Compound & Space group & System & Functional & Remark & Result \\
\hline
BaSiO3 & R-3m & P on Si's site, site 3b at 0 0 0.5, in the growth that favours it most & r²SCAN with HSE06 band edges & - & formation energy with Fermi level at valence band top (charge +1) -1.44 eV; formation energy with Fermi level at valence band top (charge -1) 7.39 eV \\
HfCu2 & I4/mmm & - & r2SCAN & - & permittivity at 633 nm (ε1) 6.0; permittivity at 633 nm (ε2) 24 \\
amorphous Zr67Y33 & - & - & r2SCAN & a learned potential made the glass; some cells are partly ordered & density 5.71 g/cm³ \\
KCuPuTe3 & Cmcm & - & r²SCAN+rVV10 & - & distance to the next valence band of its spin 0.00 eV \\
BaLaAgTe2Se & Cmcm & temp. 300 K & r²SCAN+rVV10 & - & lattice thermal conductivity within one 100 nm grain (a) 1.6 W/(m K); lattice thermal conductivity within one 100 nm grain (b) 0.91 W/(m K); lattice thermal conductivity within one 100 nm grain (c) 1.2 W/(m K) \\
CdGeAsP & I212121 & temperature: 300, mass of: P, mass: 74.9 & Boltzmann equation in r²SCAN, with P's mass set to 74.9 & - & mean lattice thermal conductivity at 300 K by the Boltzmann equation in r2SCAN, with one element's mass changed 8.26 W/(m K); lattice thermal conductivity in its best direction at 300 K by the Boltzmann equation in r2SCAN, with one element's mass changed 8.35 W/(m K); lattice thermal conductivity in its worst direction at 300 K by the Boltzmann equation in r2SCAN, with one element's mass changed 8.14 W/(m K); ratio of the best direction's lattice thermal conductivity to the worst's at 300 K by the Boltzmann equation in r2SCAN, with one element's mass changed 1.03; mean lattice thermal conductivity with one isotope of each element at 300 K by the Boltzmann equation in r2SCAN, with one element's mass changed 8.36 W/(m K); mean width of the phonons, as a share of their frequency, at 300 K by the Boltzmann equation in r2SCAN, with one element's mass changed 1.13 % \\
Zn3CdO2S2 & C2 & +2% biaxial strain in the (001) plane & r2SCAN & - & lowest optical phonon at the zone centre (negative if imaginary) 80.39 cm⁻¹; mean electronic relative permittivity 5.418; long-wavelength refractive index (mean over directions) 2.328 \\
Sc2Pt3Si2 & Pbam & - & r2SCAN & - & resistivity times mean free path 51.8 10⁻¹⁶ Ω m²; resistivity times mean free path, along the best axis 33.4 10⁻¹⁶ Ω m²; resistivity times mean free path, along the worst axis 118.8 10⁻¹⁶ Ω m²; spin polarisation of the current, negative for the minority spin 0.00 % \\